BaGe2F6 (space group Immm, No. 71) by GGA-PBEsol => unit cell volume 283.0 Å³, number of formula units Z 2
Sr5Se4Te (space group Immm, No. 71) by PET-OMat-S (machine-learned potential) => unit cell volume 653.2 Å³, number of formula units Z 2, volume per atom 32.66 Å³